Within PET-OMat-S+D3(BJ) (machine-learned potential), Zn2SeTe [R3m, rhombohedral] is found to have a unit-cell volume (hexagonal axes) of 305.1 Å³, a number of atoms in the cell of 12 and a volume per atom of 25.42 Å³.

Sn3CdO4 (tin cadmium oxide) [R-3m, rhombohedral] was studied in GGA-PBEsol, where its unit-cell volume (hexagonal axes) equals 733.0 Å³ and its number of atoms in the cell equals 48.

SnSeHBr [R3m, rhombohedral] was studied in vdW-DF2, where its unit-cell volume (hexagonal axes, Z = 3) equals 278.2 Å³.

Within HSE06+D3, Cu2GaI5 (copper gallium iodide) [C2, monoclinic] is found to have a unit-cell volume of 503.2 Å³, a number of atoms in the cell of 16 and a volume per atom of 31.45 Å³.

Within r²SCAN, Sr2Pd3PtAl4 [P-4m2] is found to have a unit-cell volume of 199.9 Å³, a number of formula units Z of 1 and a volume per atom of 19.99 Å³.

Within PBE+U, NiOHF [Pmn2_1, orthorhombic] is found to have a unit-cell volume of 72.88 Å³ and a number of formula units Z of 2.

Within SevenNet-0 (machine-learned potential), NbTaLiKO6 [R3, rhombohedral] is found to have a unit-cell volume (hexagonal axes) of 386.0 Å³ and a number of atoms in the cell of 30.

Within r²SCANh, Ag16Ga7Al8SbS32 [I-4] is found to have a unit-cell volume (Z = 2) of 2775 Å³.